Simulation summary

compound  symmetry  case  theory  remark  result
Mg₂ZnSe₂S  Cmc2₁, orthorhombic  S-site F  r2SCAN with HSE06 band edges  -  transition level above valence band (+1/-1) 2.66 eV; transition level below conduction band (+1/-1) 0.87 eV
MnAg₅  Cmmm, orthorhombic  -  PBEsol+DMFT  -  largest lasting moment of a d shell in the paramagnet 3.878 μB; largest instantaneous moment of a d shell 3.936 μB
Y₄BiAs₂Se  P2/m, monoclinic  neutral As vacancy defect (site 1 of 2), supercell of 32 atoms  r2SCAN  -  mean outward shift of the defect site's first shell of neighbours 0.106 Å; largest shift of a host atom 0.117 Å
BaLa₃Te₄  Cmmm, orthorhombic  -  r2SCAN+rVV10  -  electrons per atom (filled shells, Ba 5p) 6.0; band centre from the Fermi level (filled shells, Ba 5p) -14.47 eV; electrons per atom (filled shells, La 5d) 2.2; electrons per atom (filled shells, La 4f) 0.2; band centre from the Fermi level (filled shells, La 4f) -2.09 eV; electrons per atom (filled shells, Te 5s) 1.6
MgZn₂F₆  P4₂/mnm, tetragonal  hole transport  HSE06 + SOC  -  Seebeck coefficient at 900 K (doping 1e+18 per cm³) 861 μV/K; Seebeck coefficient at 900 K (doping 1e+19 per cm³) 663 μV/K; Seebeck coefficient at 900 K (doping 1e+20 per cm³) 464 μV/K; Seebeck coefficient at 900 K (doping 1e+21 per cm³) 266 μV/K
Hf₄Ti₂SiGe₃  Amm2, orthorhombic  -  PBEsol+DMFT  -  largest lasting moment of a d shell in the paramagnet 0.347 μB; largest instantaneous moment of a d shell 1.649 μB; mass enhancement of the quasiparticles 1.180
CdPo  F-43m, cubic  -  HSE06+D3  -  computed band gap 0.27 eV
Ti₂Ni₄GaAl  P-3m1, trigonal  -  r2SCAN  -  permittivity at 633 nm (ε1) 12; permittivity at 633 nm (ε2) 29
LaGaOS₂  Pbcm, orthorhombic  Ga vacancy defect  r2SCAN with HSE06 band edges  -  zero phonon line (hole capture at charge -2) 1.60 eV; classical barrier to nonradiative capture (hole capture at charge -2) 0.01 eV
BeCd₃Te₄  I-42m, tetragonal  -  HSE06  -  computed smallest direct gap 1.995 eV
FeCoP2  P21/m  -  r2SCAN  -  absorption of a small sphere in water (400 to 700 nm) 12 μm²/μm³; absorption of a small sphere in water (700 to 1350 nm) 3.7 μm²/μm³
non-crystalline Si₃₆.₃₆N₁₈.₁₈O₄₅.₄₅  -  Si-site Fe, arithmetic mean over sites  HSE06  this method failed its lab check in oxides; a learned potential made the glass; HSE06 spreads holes too much in silica; the carrier often lies away from the defect  transition level above valence band (+1/0) 0.19 eV; transition level below conduction band (+1/0) 5.27 eV
KLi₄NbO₅  P-1, triclinic  -  r2SCAN  -  strongest infrared line 548 cm-1; strongest infrared line's intensity 750 km/mol; total infrared intensity 7351 km/mol; highest polar longitudinal frequency 816 cm-1
CaMg₆Y  P4/mmm, tetragonal  neutral Y on the Ca site, supercell of 32 atoms  PBEsol  -  density of states within about 0.4 eV of the Fermi level 0.793 states/eV per atom
FrBiO₃  R-3, rhombohedral  -  r2SCAN  -  electron mass (in the ab plane) 0.39 m_e; electron mass (along c) 0.76 m_e
RhV₂S₆  C2/m, monoclinic  -  r2SCAN+rVV10  -  nearest neighbours (Rh–S) 2.30 Å; nearest neighbours (V–S) 2.35 Å